Calculations on the Zr4N(010) surface (Cmce) with r2SCAN yield an adsorption energy of H by r2SCAN of -1.12 eV.
Calculations on the TaNi4Pb(001) surface (P4/nmm) (slab: large) with r2SCAN yield an adsorption energy of H by r2SCAN of -0.41 eV, an adsorption energy of S by r2SCAN of -0.40 eV and an adsorption energy of H less that of S by r2SCAN of -0.01 eV.